Computed values

kukharenkoite-(La) (Ba₂La(CO₃)₃F), (013) surface, terminated by F over 4 O by r²SCAN -> filled surface states above valence top 0.20 eV, tensile surface stress averaged over directions 0.6 N/m
LaBiAl2O6 in Imm2, (130) surface, ending in half a plane of LaO over O by r²SCAN -> filled surface states above valence top 0.23 eV, empty surface states below conduction bottom 0.22 eV, tensile surface stress averaged over directions 1.1 N/m
trigonal SrPdTeO₆ in P312, trigonal, (11-22) surface, terminated by O over 2 O by r²SCAN -> filled surface states above valence top 0.77 eV, empty surface states below conduction bottom 0.85 eV, tensile surface stress averaged over directions 0.8 N/m
Zn2SiO5 in Imm2, (010) surface, ending in 2 O over 2 Zn by r²SCAN -> filled surface states above valence top 0.11 eV, tensile surface stress averaged over directions 0.5 N/m